First-principles data

Formula; Case; Functional; Remark; Dopant-induced shift of the electron Schottky barrier [eV]
O as an interstitial at the interface of PtSi(001) on Si(001); 0.84×10¹⁴ per cm²; r²SCAN; "another sort of site lies lower; the Fermi level reaches a band edge; an idealized interface; this method failed its lab check"; 0.02